Simulation summary

With DFT-r2SCAN, we obtain for Sc2RuAl (P4/mmm, No. 123) a CIELAB lightness L* of 76, a color coordinate a* of 1, a b* of 0.00 and a C* (CIELAB color) of 1.
With DFT-r2SCAN, we obtain for Ca6Pt5Ag (Cmmm, No. 65) a CIELAB lightness L* of 86, a color coordinate a* of 1, a b* of 10 and a C* (CIELAB color) of 10.
With DFT-r2SCAN, we obtain for TaNiAu (C2/m, No. 12) a CIELAB lightness L* of 77, a color coordinate a* of 1, a b* of -3 and a C* (CIELAB color) of 3.
Calculations on Ta3NbPt (P2_1/m, No. 11) with DFT-r2SCAN yield a CIELAB lightness L* of 82, a color coordinate a* of 0.00, a b* of 5 and a C* (CIELAB color) of 5.
With DFT-r2SCAN, we obtain for GdPb3 (Pm-3m) a CIELAB lightness L* of 87, a color coordinate a* of 2, a b* of 2 and a C* (CIELAB color) of 3.
With r2SCAN+rVV10, we obtain for La4SiSbS2 (P2/m, No. 10) a CIELAB lightness L* of 61, a color coordinate a* of 0.00, a b* of -4 and a C* (CIELAB color) of 4.
Calculations on Ti6NbMo2 (P-3m1) with DFT-r2SCAN yield a CIELAB lightness L* of 80, a color coordinate a* of 2, a b* of 4 and a C* (CIELAB color) of 4.
Calculations on MgGa3 (I4/mmm) with DFT-r2SCAN yield a CIELAB lightness L* of 95, a color coordinate a* of 0.00, a b* of 0.00 and a C* (CIELAB color) of 0.00.
With DFT-r2SCAN, we obtain for PtHg2 (P4/mmm, No. 123) a CIELAB lightness L* of 76, a color coordinate a* of 0.00, a b* of 8 and a C* (CIELAB color) of 8.
With DFT-r2SCAN, we obtain for La2PdAl6Si4 (R-3m) a CIELAB lightness L* of 75, a color coordinate a* of 4, a b* of 0.00 and a C* (CIELAB color) of 4.
With r2SCAN+rVV10, we obtain for La5SnTe4 (I4/m) a CIELAB lightness L* of 62, a color coordinate a* of -1, a b* of 7 and a C* (CIELAB color) of 7.
With DFT-r2SCAN, we obtain for Sr2MgPt3Ga4 (P-4m2) a CIELAB lightness L* of 83, a color coordinate a* of 1, a b* of 7 and a C* (CIELAB color) of 7.
With DFT-r2SCAN, we obtain for C15 CeNi2 a CIELAB lightness L* of 84, a color coordinate a* of -3, a b* of 2 and a C* (CIELAB color) of 3.
Calculations on Sr3Ag2In7 (R-3m, No. 166) with DFT-r2SCAN yield a CIELAB lightness L* of 84, a color coordinate a* of 1, a b* of 2 and a C* (CIELAB color) of 2.
With DFT-r2SCAN, we obtain for Cu2MnGe (P4/mmm, No. 123) a CIELAB lightness L* of 81, a color coordinate a* of -1, a b* of 6 and a C* (CIELAB color) of 6.
With r2SCAN+rVV10, we obtain for Y4PTe3 (Cmmm, No. 65) a CIELAB lightness L* of 56, a color coordinate a* of 0.00, a b* of 0.00 and a C* (CIELAB color) of 0.00.
With DFT-r2SCAN, we obtain for ScNi4P2 (P4_2/mnm, No. 136) a CIELAB lightness L* of 73, a color coordinate a* of 6, a b* of 4 and a C* (CIELAB color) of 7.
Calculations on Ca2Yb(BO3)2 (C2/m, No. 12) with DFT-r2SCAN yield a CIELAB lightness L* of 33, a color coordinate a* of 0.00, a b* of -7 and a C* (CIELAB color) of 7.
With DFT-r2SCAN, we obtain for ScAu3 (I4/mmm, No. 139) a CIELAB lightness L* of 72, a color coordinate a* of 6, a b* of 2 and a C* (CIELAB color) of 6.
With DFT-r2SCAN, we obtain for Ca2MgPd4Ge3 (P-4m2) a CIELAB lightness L* of 83, a color coordinate a* of -2, a b* of 16 and a C* (CIELAB color) of 16.
With DFT-r2SCAN, we obtain for Nb3NiAl3Si2 (P-62m, No. 189) a CIELAB lightness L* of 74, a color coordinate a* of 11, a b* of -5 and a C* (CIELAB color) of 12.
Calculations on AgIn7 (Fm-3m, No. 225) with DFT-r2SCAN yield a CIELAB lightness L* of 96, a color coordinate a* of 0.00, a b* of 1 and a C* (CIELAB color) of 1.
Calculations on CaIr4Ge6 (I-42m) with DFT-r2SCAN yield a CIELAB lightness L* of 72, a color coordinate a* of -1, a b* of -4 and a C* (CIELAB color) of 4.
With DFT-r2SCAN, we obtain for Rh5Zn6Ga (Immm, No. 71) a CIELAB lightness L* of 81, a color coordinate a* of 0.00, a b* of 6 and a C* (CIELAB color) of 6.
Calculations on LaMg4Si2 (P4_2/mnm, No. 136) with DFT-r2SCAN yield a CIELAB lightness L* of 79, a color coordinate a* of 1, a b* of 3 and a C* (CIELAB color) of 3.
With DFT-r2SCAN, we obtain for La3MgZn8 (R3m, No. 160) a CIELAB lightness L* of 87, a color coordinate a* of 1, a b* of 1 and a C* (CIELAB color) of 1.
Calculations on Sc3Rh2Sn (P4/mmm, No. 123) with DFT-r2SCAN yield a CIELAB lightness L* of 76, a color coordinate a* of 1, a b* of 6 and a C* (CIELAB color) of 6.
With DFT-r2SCAN, we obtain for TiIrSn (Pnma, No. 62) a CIELAB lightness L* of 78, a color coordinate a* of -1, a b* of 2 and a C* (CIELAB color) of 2.
Calculations on Zr2Ni4InAl (P-3m1, No. 164) with DFT-r2SCAN yield a CIELAB lightness L* of 73, a color coordinate a* of -4, a b* of -4 and a C* (CIELAB color) of 5.
With DFT-r2SCAN, we obtain for WPt2 (I4/mmm, No. 139) a CIELAB lightness L* of 84, a color coordinate a* of 1, a b* of 6 and a C* (CIELAB color) of 6.
With r2SCAN+rVV10, we obtain for La4SiTeS2 (P2/m, No. 10) a CIELAB lightness L* of 58, a color coordinate a* of 3, a b* of -2 and a C* (CIELAB color) of 4.
Calculations on scandium trialuminide (ScAl3) (P6_3/mmc, No. 194) with DFT-r2SCAN yield a CIELAB lightness L* of 82, a color coordinate a* of -2, a b* of 1 and a C* (CIELAB color) of 2.